Calculated properties

formula & space group & method & result \\
\hline
Y7Zr8RuN16 & P-1 & DFT (r2SCAN) & shear modulus 145 GPa; Young's modulus 355 GPa \\
monoclinic Y$_{2}$NiPtO$_{6}$ & P2$_{1}$/c, no. 14 & r²SCAN+U & shear modulus 72.0 GPa; Young's modulus 192 GPa; Poisson ratio 0.33; density 7.66 g/cm³; hydrostatic bulk modulus 188 GPa; universal anisotropy index 0.36 \\
tetragonal Ni$_{4}$Rh & I4/m, no. 87 & DFT (r2SCAN) & shear modulus 104 GPa; Young's modulus 270 GPa; Poisson ratio 0.30; density 9.92 g/cm³; hydrostatic bulk modulus 225 GPa; universal anisotropy index 0.70 \\
La3BiO7 & Cmcm & DFT (r2SCAN) & shear modulus 62.1 GPa; Young's modulus 159 GPa; Poisson ratio 0.28; density 7.09 g/cm³; hydrostatic bulk modulus 116 GPa; universal anisotropy index 0.32 \\
orthorhombic Eu$_{2}$Pb & Pnma, no. 62 & DFT (r2SCAN) & shear modulus 15.5 GPa; Young's modulus 38.5 GPa; Poisson ratio 0.24; density 8.29 g/cm³; hydrostatic bulk modulus 20.1 GPa; universal anisotropy index 1.9 \\
rhombohedral Be$_{2}$PH & R$\bar{3}$m, no. 166 & DFT (r2SCAN) & shear modulus 58 GPa; Young's modulus 141 GPa \\
tetragonal SrZrSb & P4/nmm, no. 129 & r²SCAN+rVV10 & shear modulus 33.2 GPa; Young's modulus 83.1 GPa; Poisson ratio 0.25; density 5.72 g/cm³; hydrostatic bulk modulus 54.7 GPa; universal anisotropy index 0.46 \\
tetragonal CaLa$_{2}$Pd$_{2}$ & P4/mbm, no. 127 & DFT (r2SCAN) & shear modulus 10.8 GPa; Young's modulus 30.4 GPa; Poisson ratio 0.41; density 6.50 g/cm³; hydrostatic bulk modulus 54.9 GPa; universal anisotropy index 3.3 \\
NpWO6 & Pc & r²SCAN+U & shear modulus 39 GPa; Young's modulus 83 GPa \\
triclinic Ca$_{4}$NiCo$_{3}$Si$_{8}$O$_{24}$ & P1, no. 1 & r²SCAN+U & shear modulus 65.4 GPa; Young's modulus 166 GPa; Poisson ratio 0.27; density 3.76 g/cm³; hydrostatic bulk modulus 115 GPa; universal anisotropy index 0.45 \\
ZrTeO5 & C2/c & DFT (r2SCAN) & shear modulus 109 GPa; Young's modulus 277 GPa; Poisson ratio 0.27; density 5.61 g/cm³; hydrostatic bulk modulus 202 GPa; universal anisotropy index 2.3 \\
tetragonal MgPd$_{4}$ & I4/m, no. 87 & DFT (r2SCAN) & shear modulus 52.1 GPa; Young's modulus 140 GPa; Poisson ratio 0.35; density 9.87 g/cm³; hydrostatic bulk modulus 151 GPa; universal anisotropy index 1.4 \\